First-principles data

LiRaPo2 (space group P4/nmm, no. 129) was studied in r²SCAN+rVV10, where its reflectance dip wavelength equals 570 nm and its reflectivity at the dip equals 10 %.
YCuAu (space group Cmcm, no. 63) was studied in r2SCAN, where its reflectance dip wavelength equals 580 nm and its reflectivity at the dip equals 41 %.
Within r2SCAN, La4Zn2O (space group I4/mmm, no. 139) is found to have a reflectance dip wavelength of 650 nm and a reflectivity at the dip of 55 %.
BaNiCuSi (space group P-6m2, no. 187) was studied in r2SCAN, where its reflectance dip wavelength equals 410 nm and its reflectivity at the dip equals 29 %.
Sr2RhGa (space group R3m, no. 160) was studied in r²SCAN+rVV10, where its reflectance dip wavelength equals 480 nm and its reflectivity at the dip equals 48 %.
Sc3Rh2Pd (space group P4/mmm, no. 123) was studied in r2SCAN, where its reflectance dip wavelength equals 440 nm and its reflectivity at the dip equals 28 %.
Within r2SCAN, LaNiPdSi2 (space group I-4m2, no. 119) is found to have a reflectance dip wavelength of 590 nm and a reflectivity at the dip of 38 %.
Within r2SCAN, ThCr2Si2-type BaRh2As2 is found to have a reflectance dip wavelength of 510 nm and a reflectivity at the dip of 36 %.
Within r2SCAN, ScRu2Sn (space group P4/mmm, no. 123) is found to have a reflectance dip wavelength of 450 nm and a reflectivity at the dip of 42 %.
Ta2PdS5 (space group Cmcm, no. 63) was studied in r²SCAN+rVV10, where its reflectance dip wavelength equals 560 nm and its reflectivity at the dip equals 31 %.
Within r2SCAN, Sc2VIr5B2 (space group P4/mbm, no. 127) is found to have a reflectance dip wavelength of 430 nm and a reflectivity at the dip of 50 %.
Y6BiAs2Se3 (space group C2/m, no. 12) was studied in r²SCAN+rVV10, where its reflectance dip wavelength equals 730 nm and its reflectivity at the dip equals 14 %.
SrCa2Au3 (space group Cmmm, no. 65) was studied in r2SCAN, where its reflectance dip wavelength equals 490 nm and its reflectivity at the dip equals 28 %.
FeCoNi2 (space group I4/mmm, no. 139) was studied in r2SCAN, where its reflectance dip wavelength equals 440 nm and its reflectivity at the dip equals 61 %.
CaCo2B6 (space group Immm, no. 71) was studied in r2SCAN, where its reflectance dip wavelength equals 410 nm and its reflectivity at the dip equals 34 %.
Within r2SCAN, HfPdCuSi2 (space group I-4m2) is found to have a reflectance dip wavelength of 700 nm and a reflectivity at the dip of 46 %.
Mg8NiPt2 (space group Immm) was studied in r2SCAN, where its reflectance dip wavelength equals 400 nm and its reflectivity at the dip equals 55 %.
Ba2AgZn2Al (space group Ibam) was studied in r2SCAN, where its reflectance dip wavelength equals 390 nm and its reflectivity at the dip equals 48 %.
Ta2IrPd6 (space group C2/m, no. 12) was studied in r2SCAN, where its reflectance dip wavelength equals 410 nm and its reflectivity at the dip equals 54 %.
Within r2SCAN, NaRu2P2 (space group I4/mmm, no. 139) is found to have a reflectance dip wavelength of 450 nm and a reflectivity at the dip of 40 %.
TiMo2Te6 (space group C2/m) was studied in r²SCAN+rVV10, where its reflectance dip wavelength equals 690 nm and its reflectivity at the dip equals 37 %.
Y2AgAu (space group P4/mmm, no. 123) was studied in r2SCAN, where its reflectance dip wavelength equals 430 nm and its reflectivity at the dip equals 26 %.
Within r2SCAN, Ca2YPt4Ge3 (space group P-4m2, no. 115) is found to have a reflectance dip wavelength of 470 nm and a reflectivity at the dip of 39 %.
SrRhBi2 (space group P4/nmm, no. 129) was studied in r²SCAN+rVV10, where its reflectance dip wavelength equals 720 nm and its reflectivity at the dip equals 57 %.